{"formula": "NaLiFe(PO₄)F", "sg": "Pnma, No. 62", "xc": "r²SCAN+U", "m_h* along b [m0]": 3.4}
{"formula": "YZr3Zn8", "sg": "P3m1", "xc": "r2SCAN", "g(E_F) [per eV per atom]": 0.51}
{"formula": "CaMg₂MnS₄", "sg": "I4/mmm, No. 139", "case": "at 300 K", "xc": "r2SCAN", "median free path ℓ of the phonons that carry heat [nm]": 6.6, "median group speed of heat-conducting phonon modes [km s⁻¹]": 3.3, "median phonon scattering time for heat-carrying modes [ps]": 2.3}
{"formula": "ordered Mg₀.₇₅Cd₀.₂₅", "sg": "Fm3̄m, No. 225", "xc": "SOGGA", "lowest optical-branch frequency at the BZ center (negative for an imaginary mode) [cm⁻¹]": 116.5}
{"formula": "ScPd6Ga2", "sg": "C2/m", "xc": "r2SCAN", "Ga quadrupolar coupling constant C_Q (absolute value) [MHz]": 6.32, "Ga NQR frequency ν_NQR (highest line) [MHz]": 3.16}
{"formula": "(100)-oriented Be₃ZnO₄ surface", "sg": "I4̄2m, No. 121", "case": "10.0 Å film", "xc": "r²SCAN+D3(BJ)-ATM", "γ_surf [J/m²]": 3.45}
{"formula": "Hg₂As₃Br", "sg": "C2/c, No. 15", "xc": "r2SCAN", "E_form [eV per atom]": -0.25}
{"formula": "LiCaAlN₂", "sg": "P2₁/c, No. 14", "case": "n-type conduction", "xc": "HSE06 with spin–orbit coupling", "S (900 K, doping 1e+18 cm⁻³) [μV/K]": -705, "S (900 K, doping 1e+19 cm⁻³) [μV/K]": -507, "S (900 K, doping 1e+20 cm⁻³) [μV/K]": -310, "S (900 K, doping 1e+21 cm⁻³) [μV/K]": -127}
{"formula": "NiPt₂F₈", "sg": "C2/m, No. 12", "xc": "r²SCAN+U", "electron effective mass [m0]": 1.90}
{"formula": "Ba₁₁GaSb₉", "sg": "Iba2, No. 45", "xc": "r²SCAN+rVV10", "average volume of barium atoms by Bader partitioning [Å³]": 30.6, "average volume of gallium atoms by Bader partitioning [Å³]": 23.3, "average volume of antimony atoms by Bader partitioning [Å³]": 50.8}
{"formula": "CoSBr", "sg": "Pmmn, No. 59", "xc": "r²SCAN+rVV10 shifted to the HSE06 gap", "theoretical maximum power conversion efficiency of a 0.5 μm thick solar cell from direct absorption [%]": 27.4}
{"formula": "BaIn₆Sn₂", "sg": "P4/mmm, No. 123", "xc": "r2SCAN", "d_NN(Sn–Sn) [Å]": 2.97, "nearest-neighbour In–Sn distance [Å]": 3.09, "d_NN(In–In) [Å]": 3.37, "nearest-neighbour Ba–Sn distance [Å]": 3.69}